{"formula": "BaCN2", "sg": "R-3m", "xc": "DFT-PBEsol", "volume of the unit cell (hexagonal axes, 12 atoms) [Å³]": 240.7}
{"formula": "Ta4CuIrAl4", "sg": "Amm2", "xc": "DFT-r2SCAN", "volume of the unit cell [Å³]": 311.8, "number of formula units Z": 2}